Crystal, Symmetry, Functional, Calculated electronic band gap [eV]
Y3Fe2Co7, R-3m, DFT (r2SCAN), 0.0